the GeO5Sc2(001) surface (No. 15) (terminated by half a layer of Sc, with O, O, 2 O, Sc, GeO, GeO, Sc, 2 O, O, O and 2 Sc beneath, from the bulk band edges) was studied in DFT-HSE06, where its CBM depth below vacuum equals 0.65 eV. Within DFT-HSE06, the alluaudite-like In2Na3O12P3(010) surface (terminated by half a layer of Na2O4, with Na beneath, from the bulk band edges) is found to have a CBM depth below vacuum of 2.63 eV. Within DFT (LDA), the alpha-PbO2-type O2Sn(110) surface (No. 60) (d_slab = 7.3 Å) is found to have a CBM depth below vacuum of 6.38 eV. In the lab, O2Sn (P42/mnm) shows a surface electron affinity of 4.8 eV. Within DFT-HSE06, the monoclinic As2Co(001) surface (As-terminated, with As and Co beneath, from the bulk band edges) is found to have a CBM depth below vacuum of 4.84 eV.